Calculated properties

At the r²SCAN, harmonic, at constant volume level, Lu2CBi in P63/mmc shows a harmonic heat capacity at 298 K by r2SCAN of 90.0 J/(mol K).
According to r2SCAN, BaPd₂In₃ in No. 63 has an energy above hull of 9 meV/atom, a cohesive energy of 3.55 eV/atom, a states at Fermi level of 0.50 per eV per atom, an unenhanced Sommerfeld coefficient of 7.02 mJ/(mol K²) and a density of 7.96 g/cm³.
According to PBEsol+DMFT, NbRuGe in No. 187 has an electronic heat capacity coefficient γ of 3.762 mJ/(mol K²).
According to PBEsol+DMFT, IrPdNi₅ in No. 44 has an electronic heat capacity coefficient γ of 69.958 mJ/(mol K²).